First-principles data

SnLa4As2Se (space group P2/m, monoclinic) by r2SCAN+rVV10 → elastic modulus c44 51.5 GPa, elastic modulus c55 52.6 GPa, elastic modulus c66 39.8 GPa, elastic modulus c15 -20.8 GPa, elastic modulus c25 20.8 GPa, elastic modulus c35 -1.6 GPa
AlPd2Sc2 (space group Immm, orthorhombic) by r²SCAN → elastic modulus c11 184 GPa, elastic modulus c12 84.8 GPa, elastic modulus c13 96.2 GPa, elastic modulus c22 238 GPa, elastic modulus c23 62.4 GPa, elastic modulus c33 154 GPa
Ni6SnAs (space group P4/mmm) by r²SCAN → elastic modulus c11 273 GPa, elastic modulus c12 161 GPa, elastic modulus c13 153 GPa, elastic modulus c33 282 GPa, elastic modulus c44 90.6 GPa, elastic modulus c66 91.3 GPa
RuCuLaBaO6 (space group P1, triclinic) by r²SCAN → elastic modulus c45 1.9 GPa, elastic modulus c46 4.0 GPa, elastic modulus c56 -5.5 GPa
Sr2Ir2In (space group C2/c) by r²SCAN → elastic modulus c44 32.8 GPa, elastic modulus c55 38.5 GPa, elastic modulus c66 33.7 GPa, elastic modulus c15 -17.7 GPa, elastic modulus c25 -1.9 GPa, elastic modulus c35 -2.1 GPa
Al2Ag2Se3S (space group C2, monoclinic) by r²SCAN → elastic modulus c46 -1.9 GPa
GaCu4Y2Si3 (space group P-4m2, tetragonal) by r²SCAN → elastic modulus c11 208 GPa, elastic modulus c12 44.6 GPa, elastic modulus c13 100 GPa, elastic modulus c33 170 GPa, elastic modulus c44 78.1 GPa, elastic modulus c66 66.7 GPa
InScMnF6 (space group P312, trigonal) by r2SCAN+U → elastic modulus c11 71.5 GPa, elastic modulus c12 46.5 GPa, elastic modulus c13 22.9 GPa, elastic modulus c33 26.5 GPa, elastic modulus c44 9.3 GPa, elastic modulus c15 -3.4 GPa
TaTiSbO6 (space group P-1, triclinic) by r²SCAN → elastic modulus c11 219 GPa, elastic modulus c12 82.2 GPa, elastic modulus c13 92.7 GPa, elastic modulus c22 208 GPa, elastic modulus c23 60.0 GPa, elastic modulus c33 228 GPa
GaZnAg2Cu (space group Imm2, orthorhombic) by r²SCAN → elastic modulus c44 50.1 GPa, elastic modulus c55 8.0 GPa, elastic modulus c66 30.6 GPa
Sr5(BO3)3F (space group Pnma) by r²SCAN → elastic modulus c11 118 GPa, elastic modulus c12 35.2 GPa, elastic modulus c13 59.6 GPa, elastic modulus c22 108 GPa, elastic modulus c23 41.6 GPa, elastic modulus c33 173 GPa
Rh2SrSb2 (space group C2/m, monoclinic) by r²SCAN → elastic modulus c11 151 GPa, elastic modulus c12 68.0 GPa, elastic modulus c13 51.3 GPa, elastic modulus c22 126 GPa, elastic modulus c23 39.1 GPa, elastic modulus c33 99.5 GPa
zirconium ditelluride (ZrTe2) (space group C2/m, monoclinic) by r2SCAN+rVV10 → elastic modulus c11 77.9 GPa, elastic modulus c12 40.4 GPa, elastic modulus c13 39.7 GPa, elastic modulus c22 129 GPa, elastic modulus c23 51.4 GPa, elastic modulus c33 140 GPa
CuMn2CrN (space group P-4m2, tetragonal) by r²SCAN → elastic modulus c11 253 GPa, elastic modulus c12 65.3 GPa, elastic modulus c13 59.9 GPa, elastic modulus c33 292 GPa, elastic modulus c44 71.8 GPa, elastic modulus c66 72.0 GPa
CoRhZnGe (space group F-43m) by r²SCAN → elastic modulus c11 245 GPa, elastic modulus c12 154 GPa, elastic modulus c44 79.6 GPa
Pt3BaP3 (space group Pm-3n, cubic) by r²SCAN (remark: elastically unstable) → elastic modulus c11 128 GPa, elastic modulus c12 113 GPa, elastic modulus c44 -23.2 GPa